OFR2 run on Hf4Ta2Nb2SiGe3 (space group C2) (remark: doubtful: it includes the strain energy of another functional's geometry) finished: formation energy referenced to the Immm phases of Hf2TaNbGe2 and Hf2TaNbSi2 = -0.43 meV atom⁻¹